Simulation summary

Calculations on KVOF3 [C2/m] with r²SCAN+U yield an O NQCC (absolute value) of 1.39 MHz and a frequency of the uppermost O NQR line of 0.387 MHz.
With DFT (r2SCAN), we obtain for Be2SnGeAs4 [I-4] a V_zz(As) of -20.4 ×10²¹ V/m², a η of the EFG at As of 0.57, an As NQCC (absolute value) of 153 MHz and a frequency of the uppermost As NQR line of 80.7 MHz.
With B3LYP, we obtain for magnesite (magnesium carbonate) a theoretical band gap of 7.41 eV.
With DD-r²SCANH, we obtain for LiO2Cl [Cmcm] (at p = 3 GPa) a theoretical lowest direct band-gap energy E_dir of 7.406 eV.